At the rev-vdW-DF2 level, In2TaMoS4 (space group P-6m2) shows a ρ_calc of 6.42 g/cm³, an E_hull (compound itself excluded from the hull) of 44 meV per atom and a density of states at the Fermi level of 0.35 per eV per atom.

Measurements on AgGaTe2 (I-42d) find a density of 6.05 g/cm³ (chalcopyrite, X-ray) and a = 6.301, c = 11.96 Å (chalcopyrite, 298 K). At the GGA-PBEsol level, chalcopyrite silver gallium telluride shows a ρ_calc of 6.021 g/cm³, an average nearest-neighbor distance of 2.663 Å, a unit-cell edge length a of 6.271 Å, a lattice parameter c of 12.14 Å and a ⟨d_NN⟩ (Ag site, 4-fold coordination) of 2.736 Å.

According to GGA-PBE, CsCaAs (space group P4/nmm) has a ρ_calc of 3.63 g/cm³, an E_hull (compound itself excluded from the hull) of -99 meV per atom and an E_coh of 2.73 eV/atom.

According to GGA-PBE, Cr2MnP (space group I-42m) has a ρ_calc of 6.92 g/cm³, an E_hull (compound itself excluded from the hull) of 55 meV per atom, an E_coh of 4.24 eV/atom and a density of states at the Fermi level of 1.26 per eV per atom.

According to GGA-PBEsol, RbMn2PTe (space group I4mm) has a ρ_calc of 4.95 g/cm³.

According to rev-vdW-DF2, CNOF5 (space group Cm) has a ρ_calc of 1.92 g/cm³ and an E_hull (compound itself excluded from the hull) of 14 meV per atom.

At the r²SCAN level, MnPd3H (space group Pm-3m) shows a ρ_calc of 10.01 g/cm³, an E_hull (compound itself excluded from the hull) of -21 meV per atom, an E_coh of 3.91 eV/atom and a density of states at the Fermi level of 0.35 per eV per atom.

At the r²SCAN level, Tl2TaNbSe4 (space group P-6m2) shows a ρ_calc of 8.92 g/cm³, an E_coh of 4.40 eV/atom and a density of states at the Fermi level of 0.40 per eV per atom.

At the GGA-PBEsol level, TiHfCP (space group P4/mmm) shows a ρ_calc of 8.010 g/cm³, an average nearest-neighbor distance of 2.340 Å, a unit-cell edge length a of 3.454 Å, a lattice parameter c of 4.680 Å and a ⟨d_NN⟩ (P site, 6-fold coordination) of 2.408 Å.

Experiment gives Na3AlP2 (Ibam) a density of 1.94 g/cm³ (orthorhombic, calculated from X-ray cell). At the r²SCAN level, Na3AlP2 (space group Ibam) shows a ρ_calc of 1.96 g/cm³, an E_hull (compound itself excluded from the hull) of -67 meV per atom and an E_coh of 2.92 eV/atom.

According to r²SCAN+rVV10, AlHSe (space group P-1) has a ρ_calc of 3.53 g/cm³, an E_hull (compound itself excluded from the hull) of 8 meV per atom and an E_coh of 3.50 eV/atom.

At the r²SCAN+rVV10 level, BaBiO2Cl (space group P21/m) (non-spin-polarized) shows a ρ_calc of 5.77 g/cm³ and an E_coh of 4.60 eV/atom.

According to r²SCAN+rVV10, K3Mn2OsH9 (space group P63/mmc) has a ρ_calc of 3.25 g/cm³, an E_hull (compound itself excluded from the hull) of 54 meV per atom and an E_coh of 2.85 eV/atom.

As measured, KRuO4 (I41/a) has a density of 3.32 g/cm³. At the GGA-PBE level, scheelite-type potassium perruthenate shows a ρ_calc of 3.12 g/cm³, an E_hull (compound itself excluded from the hull) of -81 meV per atom, an E_coh of 4.52 eV/atom and a density of states at the Fermi level of 0.87 per eV per atom.

At the r²SCAN level, U5C2S2 (space group R-3m) shows a ρ_calc of 12.78 g/cm³, an E_coh of 6.18 eV/atom and a density of states at the Fermi level of 0.88 per eV per atom.

Measurements on MnPO4 (purpurite, Pnma) find a density of 3.4 g/cm³. According to r²SCAN, MnPO4 (manganic phosphate) (space group C2/c) has a ρ_calc of 3.78 g/cm³, an E_hull (compound itself excluded from the hull) of -41 meV per atom and an E_coh of 5.29 eV/atom.

At the GGA-PBEsol level, GaAl2SbP2 (space group P3m1) shows a ρ_calc of 3.688 g/cm³, an average nearest-neighbor distance of 2.411 Å, a unit-cell edge length a of 4.020 Å, a lattice parameter c of 9.889 Å and a ⟨d_NN⟩ (Sb site, 4-fold coordination) of 2.583 Å.

At the r²SCAN level, ScW2B6 (space group P6/mmm) shows a ρ_calc of 9.89 g/cm³ and a density of states at the Fermi level of 0.39 per eV per atom.

According to r²SCAN, NaSr2LaTe4 (space group Pm) has a ρ_calc of 4.81 g/cm³, an E_hull (compound itself excluded from the hull) of 28 meV per atom and an E_coh of 4.04 eV/atom.

Measurements on AgO (P21/c) find a density of 7.483 g/cm³ (298 K). According to r²SCAN, AgO (silver(I,III) oxide) (space group P42/mmc) (non-spin-polarized) has a ρ_calc of 7.22 g/cm³ and an E_coh of 2.93 eV/atom.

In the lab, Cs2GeSe4 (monoclinic) shows a density of 4.34 g/cm³ (single crystal, calculated from X-ray cell). According to r²SCAN+rVV10, Cs2GeSe4 (space group C2/m) has a ρ_calc of 4.36 g/cm³, an E_hull (compound itself excluded from the hull) of -19 meV per atom and an E_coh of 3.29 eV/atom.

According to r²SCAN, ScMg2 (space group Fd-3m) has a ρ_calc of 2.22 g/cm³, an E_coh of 2.48 eV/atom and a density of states at the Fermi level of 1.034 per eV per atom.

According to r²SCAN, Ti4TaC2N3 (space group R-3m) has a ρ_calc of 7.31 g/cm³, an E_hull (compound itself excluded from the hull) of 18 meV per atom, an E_coh of 7.14 eV/atom and a density of states at the Fermi level of 0.35 per eV per atom.

At the GGA-PBE level, K2MnS2 (space group Ibam) shows a ρ_calc of 2.44 g/cm³, an E_hull (compound itself excluded from the hull) of -36 meV per atom and an E_coh of 3.39 eV/atom.